When a Cr-on-Mg substitution (Cr_Mg) in BaMgO2 in Cmcm is calculated with r²SCAN with HSE06 band edges, the no. of unpaired electrons for defect charge +4 is 0.00, the no. of unpaired electrons for defect charge +3 is 1, the no. of unpaired electrons for defect charge +2 is 2, the no. of unpaired electrons for defect charge +1 is 3, the no. of unpaired electrons for defect charge 0 is 4 and the no. of unpaired electrons for defect charge -1 is 5.

We ran r²SCAN with HSE06 band edges on a Nb-on-Hf substitution (Nb_Hf) in HfSiO4 in I4_1/amd and found that its no. of unpaired electrons for defect charge +1 is 0.00, its no. of unpaired electrons for defect charge 0 is 1 and its no. of unpaired electrons for defect charge -1 is 2.

We ran r²SCAN with HSE06 band edges on a Ni-on-Si substitution (Ni_Si) in 15R-SiC (Wyck. 3a, frac. coords. 0 0 0) and found that its no. of unpaired electrons for defect charge +2 is 0.00, its no. of unpaired electrons for defect charge +1 is 1, its no. of unpaired electrons for defect charge 0 is 2, its no. of unpaired electrons for defect charge -1 is 3 and its no. of unpaired electrons for defect charge -2 is 2.

We ran r²SCAN with HSE06 band edges on a C-on-N substitution (C_N) in Hf3O3N2 in Cmcm and found that its no. of unpaired electrons for defect charge +3 is 0.00, its no. of unpaired electrons for defect charge +1 is 0.00, its no. of unpaired electrons for defect charge 0 is 1 and its no. of unpaired electrons for defect charge -1 is 0.00.

When an Al vacancy (V_Al) in ScAlN2 in Pmc2_1 is calculated with r²SCAN with HSE06 band edges, the no. of unpaired electrons for defect charge +3 is 0.00, the no. of unpaired electrons for defect charge +1 is 2, the no. of unpaired electrons for defect charge 0 is 1, the no. of unpaired electrons for defect charge -1 is 0.00, the no. of unpaired electrons for defect charge -2 is 1 and the no. of unpaired electrons for defect charge -3 is 0.00.

We ran r²SCAN with HSE06 band edges on a Sn vacancy (V_Sn) in stannite-type Ag2ZnSnS4 (remark: further charges may be stable) and found that its no. of unpaired electrons for defect charge +2 is 0.00, its no. of unpaired electrons for defect charge -1 is 1 and its no. of unpaired electrons for defect charge -2 is 0.00.

When substitutional C (C_P) in fibrous red P (2i position, fractional coordinates 0.04, 0.1, 0.35) is calculated with r²SCAN+rVV10 with HSE06 band edges, the no. of unpaired electrons for defect charge 0 is 1 and the no. of unpaired electrons for defect charge -1 is 0.00.

We ran r²SCAN with HSE06 band edges on a Cl-on-O substitution (Cl_O) in NaErO2 in C2/c (site (0.21, 0.44, 0.21), multiplicity 8, Wyckoff letter f) (remark: further charges may be stable) and found that its no. of unpaired electrons for defect charge +1 is 0.00 and its no. of unpaired electrons for defect charge 0 is 1.

When a F-on-O substitution (F_O) in C4H2Cl2N4O2 in C2/c (site (0.02, 0.16, 0.08), multiplicity 8, Wyckoff letter f) is calculated with r²SCAN+rVV10 with HSE06 band edges, the no. of unpaired electrons for defect charge +1 is 0.00, the no. of unpaired electrons for defect charge 0 is 1 and the no. of unpaired electrons for defect charge -1 is 0.00.

We ran r²SCAN with HSE06 band edges on a Sb vacancy (V_Sb) in hexagonal perovskite Ba3MgSb2O9 and found that its no. of unpaired electrons for defect charge +2 is 1, its no. of unpaired electrons for defect charge +1 is 0.00, its no. of unpaired electrons for defect charge 0 is 1, its no. of unpaired electrons for defect charge -1 is 0.00 and its no. of unpaired electrons for defect charge -2 is 1.

When antisite Sb on the Al sublattice (Sb_Al) in BaAl2Sb2O7 in R32 is calculated with r²SCAN with HSE06 band edges (remark: further charges may be stable), the no. of unpaired electrons for defect charge +2 is 0.00, the no. of unpaired electrons for defect charge +1 is 1 and the no. of unpaired electrons for defect charge 0 is 0.00.

We ran r²SCAN with HSE06 band edges on a Cl-on-O substitution (Cl_O) in monoclinic SrNb2O6 (Wyckoff 4e, x = 0.25, y = 0.14, z = 0.37) (remark: further charges may be stable) and found that its no. of unpaired electrons for defect charge +1 is 0.00 and its no. of unpaired electrons for defect charge 0 is 1.

We ran r²SCAN with HSE06 band edges on an O-on-P substitution (O_P) in LiBeP in P4/nmm and found that its no. of unpaired electrons for defect charge +1 is 0.00, its no. of unpaired electrons for defect charge -1 is 0.00 and its no. of unpaired electrons for defect charge -2 is 1.

When interstitial Li in BiO(IO3) in Pca21 is calculated with r²SCAN+rVV10 with HSE06 band edges (remark: further charges may be stable), the no. of unpaired electrons for defect charge +1 is 0.00 and the no. of unpaired electrons for defect charge 0 is 1.

We ran r²SCAN+rVV10 with HSE06 band edges on an As-on-S substitution (As_S) in InS in R3m (Wyck. 3a, frac. coords. 0 0 0.5) and found that its no. of unpaired electrons for defect charge 0 is 1 and its no. of unpaired electrons for defect charge -1 is 0.00.

We ran r²SCAN with HSE06 band edges on a F-on-O substitution (F_O) in BaMg(CO3)2 in R-3 and found that its no. of unpaired electrons for defect charge +1 is 0.00, its no. of unpaired electrons for defect charge 0 is 1 and its no. of unpaired electrons for defect charge -1 is 0.00.

We ran r²SCAN with HSE06 band edges on As vacancy in Na3AsS3 in P213 (remark: further charges may be stable) and found that its no. of unpaired electrons for defect charge +1 is 0.00, its no. of unpaired electrons for defect charge -1 is 0.00, its no. of unpaired electrons for defect charge -2 is 1 and its no. of unpaired electrons for defect charge -3 is 0.00.

When F on S's site in BPS4 in I222 is calculated with r²SCAN+rVV10 with HSE06 band edges, the no. of unpaired electrons for defect charge +1 is 0.00, the no. of unpaired electrons for defect charge 0 is 1 and the no. of unpaired electrons for defect charge -1 is 0.00.

We ran r²SCAN with HSE06 band edges on antisite Zn on the S sublattice (Zn_S) in 4H-ZnS (Wyck. 2a, frac. coords. 0 0 0.19) (remark: further charges may be stable) and found that its no. of unpaired electrons for defect charge +2 is 0.00, its no. of unpaired electrons for defect charge +1 is 1, its no. of unpaired electrons for defect charge 0 is 0.00 and its no. of unpaired electrons for defect charge -1 is 1.

When a Mg-on-Cu substitution (Mg_Cu) in Na2CuH3 in Cmce is calculated with r²SCAN with HSE06 band edges, the no. of unpaired electrons for defect charge +1 is 0.00, the no. of unpaired electrons for defect charge 0 is 1 and the no. of unpaired electrons for defect charge -1 is 0.00.

When Sn on Ga's site in Ga3O3(PO4) in R3m is calculated with r²SCAN with HSE06 band edges, the no. of unpaired electrons for defect charge +1 is 0.00, the no. of unpaired electrons for defect charge 0 is 1 and the no. of unpaired electrons for defect charge -1 is 0.00.

We ran r²SCAN with HSE06 band edges on C on O's site in SbP5O14 in Pnma (site 8d at 0.12 0.5 0.68) and found that its no. of unpaired electrons for defect charge +2 is 0.00, its no. of unpaired electrons for defect charge +1 is 1, its no. of unpaired electrons for defect charge 0 is 0.00, its no. of unpaired electrons for defect charge -1 is 1 and its no. of unpaired electrons for defect charge -2 is 0.00.

We ran r²SCAN+rVV10 with HSE06 band edges on an In-on-Cd substitution (In_Cd) in CdZnTe2 in Cm (Wyck. 2a, frac. coords. 0 0 0) and found that its no. of unpaired electrons for defect charge +1 is 0.00, its no. of unpaired electrons for defect charge 0 is 1 and its no. of unpaired electrons for defect charge -1 is 0.00.

We ran r²SCAN with HSE06 band edges on a Pb-on-Bi substitution (Pb_Bi) in Bi2Si2O7 in C2/m and found that its no. of unpaired electrons for defect charge +1 is 0.00, its no. of unpaired electrons for defect charge 0 is 1 and its no. of unpaired electrons for defect charge -1 is 0.00.